Simulation summary

Crystal  Symmetry  Case  Functional  Remark  Result
La6SbBiAs4  C2  -  PET-OMAD-S (machine-learned potential)  -  bulk modulus 61 GPa
Ca3Si8P14  P2_1/c  Ca vacancy defect, site 4e at 0.33 0.15 0.83  r2SCAN with HSE06 band edges  further charges may be stable  unpaired electrons (charge 0) 0.00; unpaired electrons (charge -1) 1; unpaired electrons (charge -2) 0.00
HoPtGe  Pnma  -  r²SCAN  -  elastic constant (C11) 197 GPa; elastic constant (C12) 70.5 GPa; elastic constant (C13) 82.6 GPa; elastic constant (C22) 240 GPa; elastic constant (C23) 139 GPa; elastic constant (C33) 227 GPa
DyMoB4  Pbam  electron transport  HSE06  -  highest power factor over relaxation time (300 K) 21 ×10¹⁰ W/(m K² s); highest power factor over relaxation time (600 K) 56 ×10¹⁰ W/(m K² s); highest power factor over relaxation time (900 K) 81 ×10¹⁰ W/(m K² s)